DFT results

r2SCAN and PBEsol+U run on CrON (#12) finished: band center of the strongest IR absorption = 468 1/cm, absolute infrared intensity of the most intense band = 706 km/mol, total infrared absorption intensity = 1884 km/mol, largest ω_LO among the polar modes = 644 1/cm